Calculated properties

compound	space group	functional	result
BaCaPtSi3	Fmmm, no. 69	r2SCAN	stiffness coefficient c44 20.2 GPa; stiffness coefficient c55 50.8 GPa; stiffness coefficient c66 32.3 GPa
AlIn3Sr3	C2/m, no. 12	r2SCAN	stiffness coefficient c11 59.8 GPa; stiffness coefficient c12 26.6 GPa; stiffness coefficient c13 15.6 GPa; stiffness coefficient c22 41.4 GPa; stiffness coefficient c23 32.4 GPa; stiffness coefficient c33 58.2 GPa
Mg2MnPd8	C2/m, no. 12	r2SCAN	stiffness coefficient c44 77.8 GPa; stiffness coefficient c55 33.7 GPa; stiffness coefficient c66 76.7 GPa; stiffness coefficient c15 -20.8 GPa; stiffness coefficient c25 -0.2 GPa; stiffness coefficient c35 16.0 GPa
CHf2	P-3m1, no. 164	r2SCAN	stiffness coefficient c11 342 GPa; stiffness coefficient c12 66.9 GPa; stiffness coefficient c13 54.5 GPa; stiffness coefficient c33 293 GPa; stiffness coefficient c44 27.4 GPa; stiffness coefficient c14 -32.2 GPa